Nb4Co2Ag in Cmmm; DFT (LDA); conventional cell volume (Z = 2): 208.2 Å³